First-principles data

r²SCAN+rVV10 run on InGaS2 in Pmn21, #31 finished: net moment per formula unit = 0.00 μB
DFT-r2SCAN run on Cu7Ge in Fm-3m, #225 finished: net moment per formula unit = 0.00 μB
DFT-PBEsol run on Ir7Mn2 in P-31m, #162 (remark: not the ground state) finished: net moment per formula unit = 2.76 μB
DFT-r2SCAN run on Fe6CoGe in R-3m finished: net moment per formula unit = 17.65 μB
r²SCAN+rVV10 run on Cs2LiAlCl6 in P-3m1 finished: net moment per formula unit = 0.00 μB
DFT-r2SCAN run on rock-salt LaTe in Fm-3m finished: net moment per formula unit = 0.00 μB
r²SCAN+U run on calcium tungstate in P2/c, #13 finished: net moment per formula unit = 0.00 μB
SOGGA run on Pd2Co2Ni2Ge3 in Amm2, #38 finished: net moment per formula unit = 0.48 μB
DFT-r2SCAN run on Sr3Fe2Sc2As2O5 in I4/mmm, #139 finished: net moment per formula unit = 0.00 μB
DFT-r2SCAN run on MnFe2 in Immm, #71 finished: net moment per formula unit = 0.00 μB
r²SCAN+rVV10 run on CsNaGa2Sb7As in Pmn21, #31 finished: net moment per formula unit = 0.00 μB
HSEsol run on MgInPTe in I212121, #24 finished: net moment per formula unit = 0.00 μB
DFT (LDA) run on iron indium selenide in I-42m, #121 (remark: other calculations of this phase find no net moment) finished: net moment per formula unit = 4.00 μB
DFT-r2SCAN run on BaMo2As2 in I4/mmm finished: net moment per formula unit = 0.00 μB
DFT-PBE run on RuCo3GeSi3 in R3, #146 (remark: another spin order may be lower) finished: net moment per formula unit = 0.94 μB
DFT-r2SCAN run on Ti4Tc2C5 in P-3m1 finished: net moment per formula unit = 0.00 μB